At the DFT-r2SCAN level, Y2RuGa6 [P-3m1] shows a spectral position of the reflectivity minimum of 550 nm and a R_min at the reflectivity dip of 54 %. At the r2SCAN+rVV10 level, GeNbS3 [Pnma] shows a spectral position of the reflectivity minimum of 420 nm and a R_min at the reflectivity dip of 19 %. According to DFT-r2SCAN, Sc6In2CO [Fm-3m] has a spectral position of the reflectivity minimum of 570 nm and a R_min at the reflectivity dip of 43 %. According to DFT-r2SCAN, LaIrPdP2 [P4/nmm] has a spectral position of the reflectivity minimum of 480 nm and a R_min at the reflectivity dip of 34 %. At the r2SCAN+rVV10 level, Sn2GeTe3 [Immm] shows a spectral position of the reflectivity minimum of 550 nm and a R_min at the reflectivity dip of 70 %. According to DFT-r2SCAN, Y4RhAl [F-43m] has a spectral position of the reflectivity minimum of 630 nm and a R_min at the reflectivity dip of 47 %. At the DFT-r2SCAN level, Sr2YMg9 [R-3m] shows a spectral position of the reflectivity minimum of 480 nm and a R_min at the reflectivity dip of 61 %. At the DFT-r2SCAN level, Ba2MgAu3Zn4 [P-4m2] shows a spectral position of the reflectivity minimum of 490 nm and a R_min at the reflectivity dip of 55 %. According to DFT-r2SCAN, SrMgGa [P4/nmm] has a spectral position of the reflectivity minimum of 440 nm and a R_min at the reflectivity dip of 45 %. At the DFT-r2SCAN level, Ba2NiAu6Ge [R-3m] shows a spectral position of the reflectivity minimum of 530 nm and a R_min at the reflectivity dip of 41 %. At the DFT-r2SCAN level, Mn2Co2Pd2GaAl [P-4m2] shows a spectral position of the reflectivity minimum of 440 nm and a R_min at the reflectivity dip of 40 %. According to r2SCAN+rVV10, La6IrSe3S2 [C2/m] has a spectral position of the reflectivity minimum of 580 nm and a R_min at the reflectivity dip of 13 %. At the DFT-r2SCAN level, Ti3RhC [Cmcm] shows a spectral position of the reflectivity minimum of 430 nm and a R_min at the reflectivity dip of 47 %. According to DFT-r2SCAN, YAu3Al3 [P2_1/m] has a spectral position of the reflectivity minimum of 600 nm and a R_min at the reflectivity dip of 50 %. According to DFT-r2SCAN, Hf3CoNi2Al3 [P-62m] has a spectral position of the reflectivity minimum of 440 nm and a R_min at the reflectivity dip of 52 %. According to DFT-r2SCAN, ordered YIn0.5Ga1.5 [Fmmm] has a spectral position of the reflectivity minimum of 400 nm and a R_min at the reflectivity dip of 45 %.